At the r2SCAN meta-GGA level, Ba2Au3Zn6 (P-62m) shows a real part of the dielectric function at 633 nm of -13 and an ε″(633 nm) of 18.